LDA predicts that RbCl2F in P4/mmm, #123 (uniaxial ε_[100] = +1%, ε⊥ = 0) has a lowest Γ-point phonon frequency excluding acoustic modes (imaginary reported as negative) of 47.89 1/cm.

the study of a defect (r2SCAN, against HSE06's band edges) gives Be at an interstitial site (Be_i) in LuBiO4 in P4/nbm, #125 a mid-gap defect formation energy in the most favourable chemical-potential limit of -0.59 eV and an interstitial E_f at EF = Eg/2 (elemental chemical potential) of -6.36 eV.